a-FeBC (atomic ratio Fe:B:C = 62:31:7) was studied in DFT-r2SCAN (remark: a learned potential made the glass), where its vibrational entropy at 300 K equals 2.51 k_B per atom and its zero-point energy equals 60.8 meV/atom.
tetragonal Sc8AlC4 (space group I4/m, No. 87) was studied in DFT-r2SCAN, where its energy above hull equals 97 meV/atom, its cohesive energy equals 5.64 eV/atom, its states at Fermi level equals 0.58 per eV per atom, its unenhanced Sommerfeld coefficient equals 17.7 mJ/(mol K²) and its density equals 3.23 g/cm³.
monoclinic MnFeI6 (space group C2/m, No. 12) was studied in r²SCAN+U+rVV10, where its energy above hull equals 118 meV/atom, its states at Fermi level equals 0.66 per eV per atom, its unenhanced Sommerfeld coefficient equals 12.48 mJ/(mol K²), its density equals 5.07 g/cm³ and its formation energy with spin-orbit coupling equals -0.364 eV/atom.
Within PET-OMAD-S (machine-learned potential), monoclinic Mg2Si2AsP3 (space group C2, No. 5) is found to have a mean linear thermal expansion coefficient at 300 K of 3.774 10⁻⁶/K, a mean Grüneisen parameter at 300 K of 0.463, a heat capacity at constant pressure at 300 K of 170.32 J/(mol K) and an entropy at 298.15 K of 198.80 J/(mol K).
rhombohedral Sc3ZrIr4 (space group R-3m, No. 166) was studied in DFT-r2SCAN, where its energy above hull equals 27 meV/atom, its cohesive energy equals 6.84 eV/atom, its states at Fermi level equals 0.44 per eV per atom, its unenhanced Sommerfeld coefficient equals 8.32 mJ/(mol K²), its density equals 12.14 g/cm³ and its formation energy with spin-orbit coupling equals -1.039 eV/atom.
trigonal BaCaAg2P2 (space group P-3m1, No. 164) was studied in DFT-r2SCAN, where its isochoric heat capacity (50 K) equals 59.4 J/(mol K), its isochoric heat capacity (100 K) equals 105.0 J/(mol K), its isochoric heat capacity (200 K) equals 134.4 J/(mol K), its isochoric heat capacity (298 K) equals 142.2 J/(mol K), its isochoric heat capacity (600 K) equals 147.6 J/(mol K) and its isochoric heat capacity (1000 K) equals 148.8 J/(mol K).
Within PBEsol+DMFT, orthorhombic TaVGa (space group Imma, No. 74) ((100) plane strained biaxially by -1%) is found to have an electronic heat capacity coefficient γ of 6.390 mJ/(mol K²).
Pd2Pt3Zn4 (space group P-3m1) was studied in DFT-r2SCAN, where its energy above hull equals 44 meV/atom, its cohesive energy equals 4.00 eV/atom, its states at Fermi level equals 0.24 per eV per atom, its unenhanced Sommerfeld coefficient equals 5.22 mJ/(mol K²), its density equals 13.73 g/cm³ and its formation energy with spin-orbit coupling equals -0.516 eV/atom.
Within PBEsol+DMFT, LaPd2Pt2Ag (space group Imm2) is found to have an electronic heat capacity coefficient γ of 14.418 mJ/(mol K²).
Pr2Ni2Cd (space group P4/mbm) was studied in DFT-r2SCAN, where its energy above hull equals 22 meV/atom, its states at Fermi level equals 0.63 per eV per atom, its unenhanced Sommerfeld coefficient equals 7.40 mJ/(mol K²) and its density equals 7.78 g/cm³.
Within r²SCAN+rVV10, glassy Ti29.3Hf4O66.7 (remark: a learned potential made the glass) is found to have a vibrational entropy at 300 K of 2.08 k_B per atom and a zero-point energy of 74.1 meV/atom.
orthorhombic TiIr2 (space group Cmmm, No. 65) was studied in PBEsol+DMFT, where its electronic heat capacity coefficient γ equals 4.380 mJ/(mol K²).
Within DFT-r2SCAN, defect pyrochlore lead metastannate (PbSnO3) is found to have an energy above hull of 179 meV/atom, a cohesive energy of 4.38 eV/atom, a states at Fermi level of 0.34 per eV per atom, an unenhanced Sommerfeld coefficient of 4.05 mJ/(mol K²), a density of 8.29 g/cm³ and a formation energy with spin-orbit coupling of -1.394 eV/atom. Experiment gives PbSnO3 (phase not stated) a density of 8.1 g/cm³.
Within DFT-r2SCAN, monoclinic NaZnBe2F8 (space group C2/m, No. 12) is found to have an energy above hull of 65 meV/atom, a cohesive energy of 4.29 eV/atom, a states at Fermi level of 0.34 per eV per atom, an unenhanced Sommerfeld coefficient of 9.6 mJ/(mol K²) and a density of 3.07 g/cm³.
orthorhombic Ba2GeS3F2 (space group Pnma, No. 62) was studied in DFT-r2SCAN, where its isochoric heat capacity (50 K) equals 54.4 J/(mol K), its isochoric heat capacity (100 K) equals 115.2 J/(mol K), its isochoric heat capacity (200 K) equals 167.2 J/(mol K), its isochoric heat capacity (298 K) equals 183.2 J/(mol K), its isochoric heat capacity (600 K) equals 195.2 J/(mol K) and its isochoric heat capacity (1000 K) equals 197.6 J/(mol K).
Within DFT-r2SCAN, trigonal Rb2IrF6 (space group P-3m1, No. 164) is found to have a vibrational entropy (50 K) of 45.0 J/(mol K), a vibrational entropy (100 K) of 112.5 J/(mol K), a vibrational entropy (200 K) of 216.9 J/(mol K), a vibrational entropy (298 K) of 291.6 J/(mol K), a vibrational entropy (600 K) of 437.4 J/(mol K) and a vibrational entropy (1000 K) of 549.9 J/(mol K).
Within DFT-r2SCAN, TiVRu2 (space group P4/mmm) is found to have an energy above hull of 27 meV/atom, a cohesive energy of 6.04 eV/atom, a states at Fermi level of 0.79 per eV per atom, an unenhanced Sommerfeld coefficient of 7.44 mJ/(mol K²) and a density of 8.99 g/cm³.
Within DFT-r2SCAN, monoclinic Ag4MnGe2S7 (space group Cc, No. 9) is found to have a vibrational entropy (50 K) of 99 J/(mol K), a vibrational entropy (100 K) of 213 J/(mol K), a vibrational entropy (200 K) of 388 J/(mol K), a vibrational entropy (298 K) of 511 J/(mol K), a vibrational entropy (600 K) of 743 J/(mol K) and a vibrational entropy (1000 K) of 920 J/(mol K).
monoclinic RuZnO4 (space group P2/c, No. 13) was studied in PBEsol+DMFT, where its electronic heat capacity coefficient γ equals 11.952 mJ/(mol K²).
Within DFT-r2SCAN, Cu2As (space group P4/nmm) is found to have an energy above hull of 16 meV/atom, a cohesive energy of 3.54 eV/atom, a states at Fermi level of 0.32 per eV per atom, an unenhanced Sommerfeld coefficient of 2.28 mJ/(mol K²) and a density of 8.00 g/cm³.
Mn2NiAl2B2 (space group Cmmm) was studied in PBEsol+DMFT, where its electronic heat capacity coefficient γ equals 12.166 mJ/(mol K²).
orthorhombic CaLa3Pt2 (space group Pmc21, No. 26) was studied in DFT-r2SCAN, where its energy above hull equals 27 meV/atom, its cohesive energy equals 5.08 eV/atom, its states at Fermi level equals 0.87 per eV per atom, its unenhanced Sommerfeld coefficient equals 12.24 mJ/(mol K²), its density equals 8.20 g/cm³ and its formation energy with spin-orbit coupling equals -0.860 eV/atom.
Within DFT-r2SCAN, tetragonal lanthanum oxide chloride (LaOCl) is found to have a vibrational entropy (50 K) of 7.5 J/(mol K), a vibrational entropy (100 K) of 27.0 J/(mol K), a vibrational entropy (200 K) of 61.8 J/(mol K), a vibrational entropy (298 K) of 87.0 J/(mol K), a vibrational entropy (600 K) of 135.9 J/(mol K) and a vibrational entropy (1000 K) of 173.4 J/(mol K). In the lab, it shows a standard entropy of 82.843 J/(mol K) (298 K).
Within r²SCAN+rVV10, hexagonal ZrSe2 (zirconium(IV) selenide) (space group P63mc, No. 186) is found to have an isochoric heat capacity (50 K) of 24.6 J/(mol K), an isochoric heat capacity (100 K) of 51.6 J/(mol K), an isochoric heat capacity (200 K) of 67.5 J/(mol K), an isochoric heat capacity (298 K) of 71.4 J/(mol K), an isochoric heat capacity (600 K) of 74.1 J/(mol K) and an isochoric heat capacity (1000 K) of 74.4 J/(mol K).
Hf3ZrRu4Co16 (space group P-43m) was studied in PBEsol+DMFT, where its electronic heat capacity coefficient γ equals 324.2 mJ/(mol K²).
glassy Al–Sn–In–Ga–O (15.1 at.% Al, 11.3 at.% Sn, 7.5 at.% In, 3.8 at.% Ga and 62.3 at.% O) was studied in r²SCAN+rVV10 (remark: a learned potential made the glass), where its vibrational entropy at 300 K equals 2.10 k_B per atom and its zero-point energy equals 75.9 meV/atom.
monoclinic La8Sb4Te3 (space group C2/m, No. 12) was studied in r²SCAN+rVV10, where its energy above hull equals 75 meV/atom, its cohesive energy equals 5.03 eV/atom, its states at Fermi level equals 0.54 per eV per atom, its unenhanced Sommerfeld coefficient equals 19.2 mJ/(mol K²), its density equals 6.11 g/cm³ and its formation energy with spin-orbit coupling equals -1.524 eV/atom.
CdI2-type vanadium(IV) telluride (VTe2) was studied in PBEsol+DMFT, where its electronic heat capacity coefficient γ equals 14.529 mJ/(mol K²).
YCu2Ge2 (space group I4/mmm) was studied in DFT-r2SCAN, where its specific heat at 300 K equals 0.338 J/(g K) and its electrons part of heat capacity equals 1.0 J/(mol K).
Within DFT-r2SCAN, orthorhombic LaRuIn4 (space group Pmma, No. 51) is found to have an energy above hull of 0.0 meV/atom, a cohesive energy of 3.76 eV/atom, a states at Fermi level of 0.38 per eV per atom, an unenhanced Sommerfeld coefficient of 5.40 mJ/(mol K²) and a density of 8.21 g/cm³.
Within DFT-r2SCAN, W2Fe3Si (space group P63/mmc) is found to have an energy above hull of 0.0 meV/atom, a cohesive energy of 5.92 eV/atom, a states at Fermi level of 0.51 per eV per atom, an unenhanced Sommerfeld coefficient of 7.20 mJ/(mol K²), a density of 12.33 g/cm³ and a formation energy with spin-orbit coupling of -0.143 eV/atom.
orthorhombic BaCu3O4 (space group Cmmm, No. 65) was studied in DFT-r2SCAN, where its density at 300 K equals 5.37 g/cm³, its static bulk modulus equals 64 GPa, its bulk modulus at 0 K equals 62 GPa, its bulk modulus at 300 K equals 61 GPa, its heat capacity at constant pressure at 300 K equals 168.0 J/(mol K) and its specific heat at 300 K equals 0.429 J/(g K).